Calculated properties

C15H10Br2ClHgN3O (No. 2)
functional: r²SCAN+rVV10
electric field gradient (EFG) V_zz at oxygen nuclei: -15.4 ×10²¹ V/m²
size of the O NMR quadrupolar coupling C_Q: 9.51 MHz
highest nuclear quadrupole resonance frequency of oxygen: 2.84 MHz
electric field gradient (EFG) V_zz at chlorine nuclei: 34.6 ×10²¹ V/m²
asymmetry parameter of the electric field gradient at Cl: 0.11

InS2Sc (No. 194)
functional: r2SCAN meta-GGA
electric field gradient (EFG) V_zz at scandium nuclei: 0.159 ×10²¹ V/m²
asymmetry parameter of the electric field gradient at Sc: 0.00
size of the Sc NMR quadrupolar coupling C_Q: 0.846 MHz
highest nuclear quadrupole resonance frequency of scandium: 0.181 MHz
electric field gradient (EFG) V_zz at indium nuclei: -2.92 ×10²¹ V/m²
asymmetry parameter of the electric field gradient at In: 0.00

Cu2Hf (No. 139)
functional: r2SCAN meta-GGA
electric field gradient (EFG) V_zz at hafnium nuclei: 10.7 ×10²¹ V/m²
asymmetry parameter of the electric field gradient at Hf: 0.00
size of the Hf NMR quadrupolar coupling C_Q: 874 MHz
highest nuclear quadrupole resonance frequency of hafnium: 187 MHz
electric field gradient (EFG) V_zz at copper nuclei: 2.93 ×10²¹ V/m²
asymmetry parameter of the electric field gradient at Cu: 0.00

As2CaCuPd (No. 119)
functional: r2SCAN meta-GGA
electric field gradient (EFG) V_zz at calcium nuclei: -0.40 ×10²¹ V/m²
asymmetry parameter of the electric field gradient at Ca: 0.00
size of the Ca NMR quadrupolar coupling C_Q: 0.394 MHz
highest nuclear quadrupole resonance frequency of calcium: 0.084 MHz
electric field gradient (EFG) V_zz at copper nuclei: -0.05 ×10²¹ V/m²
asymmetry parameter of the electric field gradient at Cu: 0.00